{"formula": "Al2 Ga2 In3 P7", "sg": "R3m", "xc": "PBEsol", "remark": "doubtful", "mean clamped-ion dielectric constant": 10.22, "orientation-averaged phonon thermal conductivity at 300 K [W/m·K]": 27.80, "κph(300 K) perpendicular to the c axis [W/m·K]": 33.20, "c-axis component of the lattice thermal conductivity tensor at 300 K [W/m·K]": 16.99, "average lattice thermal conductivity of the isotopically pure crystal at 300 K [W/m·K]": 28.23, "mean long-wavelength refractive index": 3.197}
{"formula": "ordered GaSb0.75As0.25", "sg": "I-42m", "xc": "r2SCAN", "rms displacement of Ga along one axis at 0 K [pm]": 4.4, "rms displacement of Ga along one axis at 300 K [pm]": 10.2, "rms displacement of As along one axis at 0 K [pm]": 4.1, "rms displacement of As along one axis at 300 K [pm]": 9.2, "rms displacement of Sb along one axis at 0 K [pm]": 3.8, "rms displacement of Sb along one axis at 300 K [pm]": 9.4}
{"formula": "monoclinic ZrO2", "sg": "P21/c", "case": "Hf on Zr's site next to a vacancy of O", "xc": "r2SCAN", "(+1/+2) charge transition level above the VBM [eV]": 2.93, "(0/+1) charge transition level above the VBM [eV]": 3.32, "(−1/0) charge transition level above the VBM [eV]": 4.16}
{"formula": "H4 K2 N2 O2 Si1", "sg": "P2_1/c", "xc": "r2SCAN", "electron Fröhlich coupling constant": 3.21, "electron-polaron binding energy Eb [meV]": 141, "polaron mass for electrons [m_e]": 0.95, "average LO phonon energy [meV]": 42}
{"formula": "Nb1 Pt4 V3", "sg": "I4/mmm", "xc": "HSEsol", "density of electronic states g(E) within roughly 0.2 eV on either side of the Fermi level [states/eV per atom]": 0.474}
{"formula": "Zr3N4 (zirconium(IV) nitride)", "sg": "R-3m", "case": "neutral zirconium vacancy (6-fold site), supercell of 28 atoms, under nitrogen-rich conditions", "xc": "r2SCAN+rVV10", "formation energy E_f [eV]": 6.80}
{"formula": "Co3 Ni3 Ru1 Zn1", "sg": "Fmm2", "xc": "MACE-MPA-0 (machine-learned potential)", "shear sound speed (polycrystalline) [km s⁻¹]": 3.199, "Debye temperature ΘD from the average sound velocity [K]": 468.0}
{"formula": "Al1 Au4 Ga2 La1", "sg": "R-3m", "xc": "r2SCAN", "ħω_p (intraband, unscreened) [eV]": 5.02, "smallest principal Drude plasma energy ħω_p [eV]": 3.61, "lowest-energy plasmon [eV]": 12.03, "plasmonic figure of merit −ε′/ε″ at 633 nm": 0.45, "opaque-surface solar absorptance α_sol [%]": 32, "visible transmittance T_vis at a film thickness of 10 nm [%]": 22}